Calculated properties

| Compound | Space group | Functional | Remark | Result |
|---|---|---|---|---|
| SrOsIrSe6 (strontium osmium iridium selenide) | P312 | PET-OMat-S (machine-learned potential) | doubtful: it relaxed to a cell whose proportions differ from the given one's by over 8% | Voigt–Reuss–Hill shear modulus 8.55 GPa; isotropic Young's modulus in the Voigt–Reuss–Hill (VRH) scheme 23.43 GPa; elastic tensor component C11 104.5 GPa; elastic tensor component C12 70.96 GPa; elastic tensor component C13 38.40 GPa; elastic tensor component C33 17.56 GPa |
| Ba2CaSb2 (barium calcium antimonide) | P2_1/c | r²SCAN+rVV10 | - | calculated lowest direct bandgap 1.63 eV; calculated band-gap energy (incl. SOC) 1.55 eV |
| C1 Hf2 N3 Nb2 | Cmmm | MACE-MPA-0 (machine-learned potential) | - | heat of formation -1.25 eV atom⁻¹ |
| Li2BaSiS4 | I-42m | r²SCAN | - | density-of-states mass of conduction electrons 0.45 m0; 300 K effective density of conduction-band states N_C 7.6e+18 cm⁻³; ΔE to next CB 1.46 eV; effective mass of a hole (m*_h) 1.1 m0; hole DOS mass m_dh 1.0 m0; effective valence band density of states (300 K) 2.5e+19 cm⁻³ |